DFT results

Crystal, Symmetry, System, Method, Remark, Result, measured
monoclinic K3BP2, C2/c, -, r2SCAN+rVV10, -, energy above hull 0.0 meV/atom; cohesive energy 3.24 eV/atom; density 1.86 g/cm³, "K3BP2 (monoclinic): density 1.802 g/cm³ (single crystal, X-ray density)"
PtS, P42/mmc, "+1.5% biaxial strain in the (001) plane, other dimensions held", DFT (LDA), doubtful: the gap is so narrow that the bands may be inverted, hole mass (harmonic mean over directions) 0.370 m_e, -
hexagonal Sc4AlC2Pb, P-6m2, -, DFT (PBEsol), without LO-TO splitting, top optical phonon 557 cm-1, -
tetragonal Zr5MnRu4, P4/mmm, -, DFT (r2SCAN), -, energy of formation -0.57 eV/atom, -
weberite (Na2MgAlF7), -, -, r2SCAN shifted to the HSE06 gap, -, onset of direct absorption at 1 per μm 9.43 eV; theoretical onset above band gap 0.25 eV; onset of direct absorption at 10 per μm 9.94 eV; direct absorption at 589 nm 0.00 per μm; efficiency of an ideal solar cell 0.5 μm thick by direct absorption 0.0 %, -
tetragonal Y3Fe4GaO12, I-42d, -, r2SCAN+U, -, energy above hull 0.0 meV/atom; density 5.27 g/cm³, -
orthorhombic C13H6F4O4S, P2_12_12_1, -, HSE06+D3(BJ), -, theoretical band gap 3.73 eV, -
monoclinic AgBiO2, P2_1/m, absolute temperature 300 K, r2SCAN+rVV10, -, frequency below which heat is carried in 100 nm grains (50%) 44 cm-1; frequency below which heat is carried in 100 nm grains (90%) 215 cm-1, -
Li2CeNiO4, I-4m2, -, r2SCAN+U, -, energy of formation -2.41 eV/atom, -
orthorhombic Th2Al2C3, Pnnm, -, DFT (r2SCAN), -, quadrupole coupling size (Al) 4.17 MHz; highest NQR line (Al) 1.24 MHz, -
tetragonal Ag2BeSnSe4, I-4, "interstitial H, at the defect's most favorable μ limit", r2SCAN+rVV10 with HSE06 band edges, further charges may be stable, formation energy with Fermi level in mid gap 1.45 eV, -
tetragonal Sr2MgMoO6, -, "F-on-O substitution, Wyckoff position 8h (0.22, 0.29, 0), at the chemical potential limit most favourable to the defect", r2SCAN with HSE06 band edges, further charges may be stable, formation energy with Fermi level at valence band top (charge +1) -2.71 eV; formation energy with Fermi level at valence band top (charge 0) 0.17 eV, -
monoclinic RaSrSiS4, P2_1/m, -, hybrid DFT (HSE06), -, theoretical band gap 4.23 eV, -
tetragonal Sr8As5S, I-4, -, r2SCAN+rVV10, -, states at the Fermi level per eV per atom of its element (Sr 4d) 0.21; states at the Fermi level per eV per atom of its element (As 4s) 0.004; states at the Fermi level per eV per atom of its element (As 4p) 1.17; states at the Fermi level per eV per atom of its element (S 3p) 0.066, -
orthorhombic HfPtGe, Pnma, -, r2SCAN + SOC, "The undoped crystal's own electrons and holes change the coefficient by 10 μV/K or more up to 10²⁰ per cm³ at 300 K, up to 10²¹ at 600 K and up to 10²¹ at 900 K, and the second set's often at heavier doping and lower temperature too. Those values, of which some even have their sign reversed, hang on the overlap, and on giving electrons and holes the same relaxation time. HSE06 gives these bands no gap", "undoped conductivity over relaxation time (c, 300 K) 7.0 ×10¹⁸ per Ω m s; undoped conductivity over relaxation time (c, 600 K) 13 ×10¹⁸ per Ω m s; undoped conductivity over relaxation time (c, 900 K) 21 ×10¹⁸ per Ω m s", -
monoclinic Sr3Ga2Al2, C2/m, -, DFT (r2SCAN), -, mean Bader charge (Sr) 1.32 e; mean Bader charge (Ga) -1.49 e; mean Bader charge (Al) -0.49 e, -
orthorhombic ScGe2, Cmcm, "+2% (001) biaxial strain, out-of-plane dimension fixed", PET-OMat-S (machine-learned potential), -, lowest optical phonon at the zone centre (negative if imaginary) 75.32 cm⁻¹, -
triclinic C30H26N12S2, P-1, -, r2SCAN+rVV10, -, field gradient Vzz (S) 21.2 ×10²¹ V/m²; field gradient's asymmetry (S) 0.48; quadrupole coupling size (S) 35.6 MHz; highest NQR line (S) 18.5 MHz, -
cubic BaBi4Cu3O12, Im-3, -, DFT (r2SCAN), -, net moment 0.00 μB/atom, -
monoclinic InGaZnO4, P2/m, "vacancy-Zn pair (V_In–Zn_Ga), modeled as an ordered alloy", DFT (r2SCAN), the host may rearrange around Zn_Ga–v_In(-1); Zn_Ga–v_In can rearrange into a lower defect, metastable transition level above valence band (-1/-2) 0.52 eV, -
tetragonal Fe2Pd, P4/mmm, -, DFT (r2SCAN), -, energy of formation -0.08 eV/atom, -
hexagonal BaLaPt8B2, P6/mmm, -, DFT (r2SCAN), -, quadrupole coupling size (La) 90.9 MHz; highest NQR line (La) 19.5 MHz; field gradient's asymmetry (B) 0.00, -
tetragonal Mg2CdZnO4, I-42m, Li-on-Cd substitution, r2SCAN with HSE06 band edges, further charges may be stable, emission width at 300 K (electron capture at charge 0) 0.57 eV, -
monoclinic HgAs2, C2/m, -, r2SCAN+rVV10, -, unscreened plasma energy of free electrons 2.25 eV; least unscreened plasma energy over polarisations 1.16 eV; lowest plasmon 0.74 eV; interband onset 1.13 eV; width of clear window above plasmon 0.40 eV; sunlight absorbed by an opaque piece 62 %, -